{"compound": "In3P2As", "space_group": "P3m1", "method": "PBE+D3(BJ)", "unit-cell volume [Å³]": 158.2, "number of atoms in the cell": 6}
{"compound": "altaite (PbTe)", "method": "DFT (PBEsol)", "conventional cell volume [Å³]": 265.8, "number of atoms in the cell": 8}
{"compound": "Na2LiGaBr4", "space_group": "Imma", "method": "r2SCAN+rVV10", "volume of the conventional unit cell [Å³]": 826.2, "number of formula units Z": 4, "volume per atom [Å³]": 25.82}
{"compound": "HfGeSi4N8", "space_group": "Pm", "method": "PET-MAD-S 1.6+D3(BJ) (machine-learned potential)", "volume of the unit cell (14 atoms) [Å³]": 162.4}
{"compound": "Pb2Cd2S3Se", "space_group": "R-3m", "method": "DFT (PBEsol)", "unit cell volume (hexagonal axes) [Å³]": 554.4, "number of formula units Z": 3}
{"compound": "Mg2CuZnO4", "space_group": "P4mm", "method": "MACE-MPA-0 (machine-learned potential)", "cell volume V (Z = 1) [Å³]": 78.60}
{"compound": "Mg3Bi4Sb2", "space_group": "P-1", "method": "r2SCAN+rVV10", "unit cell volume (Z = 2) [Å³]": 529.0, "volume per atom [Å³]": 29.39}
{"compound": "Y2CoPtC", "space_group": "P4/mmm", "method": "DFT (r2SCAN)", "conventional cell volume [Å³]": 87.51, "number of formula units Z": 1}
{"compound": "SmY2O4Cl", "space_group": "P4/mmm", "method": "DFT (PBE)", "unit cell volume [Å³]": 141.1, "number of atoms in the cell": 8}
{"compound": "MgCd5O6", "space_group": "C2", "method": "DFT (PBE)", "unit cell volume (24 atoms) [Å³]": 391.3}
{"compound": "Li2BiSbS2Cl4", "space_group": "Amm2", "method": "rev-vdW-DF2", "remark": "doubtful: two programs disagree under rev-vdW-DF2", "volume of the unit cell [Å³]": 431.1, "number of atoms in the cell": 20}
{"compound": "Li4Pr3Sn4", "space_group": "Immm", "method": "DFT (r2SCAN)", "volume of the unit cell (22 atoms) [Å³]": 533.7}
{"compound": "antifluorite K2Te", "method": "DFT-LDA", "unit cell volume [Å³]": 497.9, "number of formula units Z": 4, "volume per atom [Å³]": 41.49}
{"compound": "Cs3At2IBr3Cl3", "space_group": "Cm", "method": "DFT (r2SCAN)", "volume of the unit cell (Z = 2) [Å³]": 949.0}
{"compound": "Cs3Rb(O2)2", "space_group": "Pmm2", "method": "r2SCAN+rVV10", "unit cell volume [Å³]": 196.2, "number of formula units Z": 1, "volume per atom [Å³]": 24.53}
{"compound": "Zr6Co7Al16", "space_group": "Fm-3m", "method": "DFT (r2SCAN)", "volume of the unit cell [Å³]": 1730, "number of formula units Z": 4}
{"compound": "Y5Pb2O12", "space_group": "C2/m", "method": "hybrid DFT (HSE06)", "unit cell volume [Å³]": 535.7, "number of atoms in the cell": 38}
{"compound": "KCl3", "space_group": "P21/c", "method": "r2SCAN+rVV10", "conventional cell volume [Å³]": 221.9, "number of atoms in the cell": 8, "volume per atom [Å³]": 27.74}
{"compound": "Ra2ZrSe4", "space_group": "Pbam", "method": "r2SCAN+rVV10", "volume of the conventional unit cell (Z = 2) [Å³]": 456.8}
{"compound": "InGaSb2", "space_group": "Cm", "method": "DFT (r2SCAN)", "unit cell volume [Å³]": 256.4, "number of formula units Z": 2, "volume per atom [Å³]": 32.05}
{"compound": "Cd3SSe2", "space_group": "P-3m1", "method": "DFT (PBEsol)", "unit cell volume (6 atoms) [Å³]": 128.9}
{"compound": "WGa8", "space_group": "I4/mmm", "method": "DFT (PBEsol)", "conventional cell volume (18 atoms) [Å³]": 293.5}
{"compound": "CuIrS4", "space_group": "P21/c", "method": "DFT (r2SCAN)", "unit cell volume [Å³]": 189.1, "number of formula units Z": 2}
{"compound": "AgCuO2", "space_group": "C2/m", "method": "hybrid DFT (HSE06)", "volume of the conventional unit cell (8 atoms) [Å³]": 105.4}
{"compound": "Al2SiO5", "space_group": "Cmcm", "method": "HISS", "unit cell volume [Å³]": 289.5, "number of formula units Z": 4}
{"compound": "Th2CuAgAs2O2", "space_group": "P-4m2", "method": "MACE-MPA-0 (machine-learned potential)", "volume of the conventional unit cell [Å³]": 139.4, "number of formula units Z": 1}
{"compound": "KAgMnO2", "space_group": "Ama2", "method": "PBE+U", "cell volume [Å³]": 677.2, "number of atoms in the cell": 40, "volume per atom [Å³]": 16.93}
{"compound": "TaSi5C6", "space_group": "P3m1", "method": "DFT (PBEsol)", "volume of the unit cell [Å³]": 131.3, "number of formula units Z": 1}
{"compound": "CuSc3O5", "space_group": "P63/mmc", "method": "DFT (r2SCAN)", "unit cell volume (Z = 2) [Å³]": 198.7}
{"compound": "MgSi23", "space_group": "Pm-3n", "method": "DFT (r2SCAN)", "unit cell volume (48 atoms) [Å³]": 1059}
{"compound": "Hf2TiSnO8", "space_group": "P2", "method": "DFT (PBE)", "conventional cell volume (12 atoms) [Å³]": 164.0, "volume per atom [Å³]": 13.67}
{"compound": "Zr6SnBi2", "space_group": "P-62m", "method": "r2SCAN+SOC", "unit cell volume (Z = 1) [Å³]": 213.0}